{"formula": "CdGe4S5", "sg": "#139", "xc": "PET-OMat-S (machine-learned potential)", "volume of the unit cell [Å³]": 406.1, "number of formula units Z": 2}
{"formula": "Sc4CSeS2", "sg": "#69", "xc": "PET-OMAD-S (machine-learned potential)", "unit-cell volume (Z = 4) [Å³]": 532.4}
{"formula": "CuAu-I-type Ga2SbAs", "xc": "HSE06+D3", "volume of the conventional unit cell [Å³]": 99.12, "number of formula units Z": 1, "volume per atom [Å³]": 24.78}
{"formula": "InGaAl2Sb4", "sg": "P-4m2", "xc": "PBEsol+D3", "cell volume [Å³]": 241.1, "number of atoms in the cell": 8}
{"formula": "PtTe2", "sg": "Fd-3m", "xc": "LDA", "cell volume (48 atoms) [Å³]": 1318, "volume per atom [Å³]": 27.46}
{"formula": "Sb", "sg": "#221", "xc": "GGA-PBE", "unit cell volume (1 atom) [Å³]": 30.09}
{"formula": "antifluorite K2O", "xc": "r2SCAN+rVV10", "conventional cell volume [Å³]": 252.8, "number of formula units Z": 4, "volume per atom [Å³]": 21.07}
{"formula": "NbNi", "sg": "#51", "xc": "r²SCAN", "unit cell volume (4 atoms) [Å³]": 56.18}
{"formula": "ThSn2", "sg": "Cmcm", "xc": "r²SCAN", "conventional cell volume (Z = 4) [Å³]": 343.4}
{"formula": "Sb2S3", "sg": "#164", "xc": "HSE06+D3", "unit cell volume (Z = 1) [Å³]": 117.4}
{"formula": "CePd5As", "sg": "P4/mmm", "xc": "r²SCAN", "conventional cell volume [Å³]": 121.8, "number of formula units Z": 1, "volume per atom [Å³]": 17.40}
{"formula": "W4SSe7", "sg": "#6", "xc": "PET-OMAD-S+D3(BJ) (machine-learned potential)", "cell volume [Å³]": 222.7, "number of formula units Z": 1}
{"formula": "Rb2Lu3AsS4", "sg": "R-3m", "xc": "r²SCAN", "cell volume V (hexagonal axes) [Å³]": 766.8, "number of atoms in the cell": 30}
{"formula": "SrBaHfTiO6", "sg": "#123", "xc": "MACE-MPA-0 (machine-learned potential)", "volume of the unit cell [Å³]": 272.9, "number of atoms in the cell": 20}
{"formula": "SnS", "sg": "#109", "xc": "GGA-PBE", "unit cell volume [Å³]": 205.9, "number of atoms in the cell": 8}
{"formula": "SrSn2", "sg": "#166", "xc": "r²SCAN", "volume of the conventional unit cell (hexagonal axes, Z = 6) [Å³]": 612.4}